| crystal | symmetry | method | remark | result |
|---|---|---|---|---|
| amorphous La58Al42 oxide | - | r2SCAN+rVV10 | a learned potential made the glass | density 5.14 g/cm³ |
| PtMnSbO6 | C2/c | r2SCAN+U | - | other spins edge below the valence band top 0.16 eV; other spins edge above the conduction band bottom 2.02 eV |